First-principles data

In<sub>4</sub>NPSb<sub>2</sub> in No. 160 / PET-MAD-S 1.6 (machine-learned potential) / unit cell volume (hexagonal axes): 653.9 Å³ / number of formula units Z: 3 / volume per atom: 27.24 Å³
Zr<sub>4</sub>O<sub>5</sub>N in No. 111 / r²SCAN / unit cell volume (Z = 1): 113.1 Å³
BaCdSbF in P4/nmm / LDA / unit cell volume: 191.8 Å³ / number of atoms in the cell: 8
BeZn<sub>2</sub>S<sub>2</sub>Te in No. 44 / GGA-PBE / unit cell volume: 251.2 Å³ / number of formula units Z: 2
cesium lithium aluminum fluoride Cs<sub>2</sub>LiAlF<sub>6</sub> in No. 225 / r²SCAN / unit cell volume: 610.8 Å³ / number of atoms in the cell: 40
Fe in No. 225 / LDA / unit cell volume: 38.50 Å³ / number of atoms in the cell: 4
zinc blende BSb / vdW-DF3-opt2 / unit cell volume: 144.8 Å³ / number of atoms in the cell: 8 / volume per atom: 18.10 Å³
Ge<sub>3</sub>SnO<sub>6</sub> in No. 148 / r²SCAN (remark: doubtful) / unit cell volume (hexagonal axes): 367.8 Å³ / number of formula units Z: 3
magnesium zinc oxide MgZn<sub>5</sub>O<sub>6</sub> in No. 156 / GGA-PBEsol / unit cell volume: 141.6 Å³ / number of formula units Z: 1
silver lithium iodide Ag<sub>4</sub>LiI<sub>5</sub> in No. 166 / r²SCAN / unit cell volume (hexagonal axes, 30 atoms): 856.3 Å³
palladium platinum fluoride PdPtF<sub>8</sub> in No. 5 / r²SCAN / unit cell volume: 252.4 Å³ / number of atoms in the cell: 20
Si2C3 in C2/m / r²SCAN / unit cell volume: 199.2 Å³ / number of atoms in the cell: 20
KIBr in No. 12 / MACE-MPA-0 (machine-learned potential) / unit cell volume (12 atoms): 580.9 Å³
MgAl<sub>4</sub>V<sub>3</sub>B<sub>4</sub>O<sub>16</sub> in No. 6 / r²SCAN+U / unit cell volume: 501.8 Å³ / number of atoms in the cell: 56
intermetallic V<sub>3</sub>Al in No. 65 / r²SCAN / unit cell volume: 109.6 Å³ / number of atoms in the cell: 8 / volume per atom: 13.71 Å³
intermetallic ScLaYAg in No. 99 / optPBE-vdW / unit cell volume (4 atoms): 109.2 Å³
tantalum molybdenum nitride TaMoN in No. 129 / GGA-PBEsol / unit cell volume (6 atoms): 72.99 Å³
NaAlSnP2 in R3m / r²SCAN+rVV10 / unit cell volume (hexagonal axes, 15 atoms): 354.6 Å³
cubic RbCdCl<sub>3</sub> in No. 221 / vdW-DF-C09 / unit cell volume (Z = 1): 139.5 Å³ / volume per atom: 27.90 Å³
barium titanium oxide BaTi<sub>2</sub>O<sub>5</sub> in No. 12 / MACE-MPA-0 (machine-learned potential) / unit cell volume: 632.5 Å³ / number of formula units Z: 6
fcc Cu / rev-vdW-DF2 / unit cell volume (4 atoms): 46.79 Å³
Ca24Ru5VO36 in P-3 / HSE / unit cell volume: 836.2 Å³ / number of formula units Z: 1
LiSi2P3 in Imm2 / SevenNet-l3i5 (machine-learned potential) / unit cell volume (Z = 2): 229.1 Å³
lithium gold tantalum telluride Li<sub>2</sub>AuTaTe<sub>4</sub> in No. 111 / r²SCAN / unit cell volume (8 atoms): 272.3 Å³